First-principles data

Compound	Symmetry	Case	Theory	Remark	Result
ZnScRhO$_4$ (zinc scandium rhodium oxide)	Imma	-	r²SCAN	-	temperature derivative of the valence band maximum energy at 300 K without thermal expansion 0.16 meV/K; fixed-lattice zero-point renormalisation of the valence band edge 159 meV; valence band edge shift at 300 K (fixed lattice) 177 meV
CsLa$_2$CuS$_4$ (cesium lanthanum copper sulfide)	Cmcm	-	r2SCAN+rVV10	-	EFG tensor eigenvalue V$_{zz}$ for Cs -4.95 ×10²¹ V/m²; quadrupole asymmetry parameter for cesium 0.63; magnitude of the Cs quadrupole coupling constant 0.411 MHz; position of the highest-frequency peak in the cesium NQR spectrum 0.084 MHz; EFG tensor eigenvalue V$_{zz}$ for La 1.71 ×10²¹ V/m²; quadrupole asymmetry parameter for lanthanum 0.07
CdAgAsO$_4$	I$\bar{4}$	-	HSE	doubtful: two programs disagree under PBEsol	cell length c 9.653 Å
intermetallic Ca$_5$Ga$_3$	I4/mcm	(001) surface, half a layer of Ga termination above 2 Ca	r²SCAN	-	mean in-plane tensile surface stress -0.6 N/m
intermetallic CrFe$_4$Pd	F$\bar{4}$3m	-	mBEEF	-	density of states N(E) averaged over approximately E$_F$ ± 0.2 eV 0.684 states/eV per atom; spin polarisation near the Fermi level -42.93 %; maximum local spin moment 3.541 μ_B
SrO(100)/InPO$_4$(011)	-	-	r2SCAN+rVV10	-	separation work 0.902 J/m²; d$_{min}$ (film–substrate) 2.14 Å; interface dipole Δ -2.77 eV
Sc2Zn2Sn	P4/mbm	neutral Sc-on-Zn antisite, 30-atom cell	r²SCAN	-	average outward movement of the atoms coordinating the defect site 0.100 Å; max. displacement of host atoms 0.242 Å
intermetallic La$_5$RuPb$_3$	P6$_3$/mcm	(11$\bar{2}$0) surface, La termination above 2 Pb	r²SCAN	-	electron work function 3.6 eV